{"compound": "CdPtNi4Mn4", "space_group": "R-3m", "method": "DFT-r2SCAN", "unit-cell volume (hexagonal axes) [Å³]": 403.5, "number of atoms in the cell": 30}
{"compound": "CuTiZr", "space_group": "P4/nmm", "method": "DFT-r2SCAN", "unit-cell volume [Å³]": 102.8, "number of formula units Z": 2}
{"compound": "ZrIrCoAl", "space_group": "F-43m", "method": "DFT-HSE06", "unit cell volume (16 atoms) [Å³]": 243.2}
{"compound": "Fe4ScP2", "space_group": "P4_2/mnm", "method": "DFT-r2SCAN", "remark": "doubtful", "conventional cell volume (Z = 2) [Å³]": 183.2, "volume per atom [Å³]": 13.09}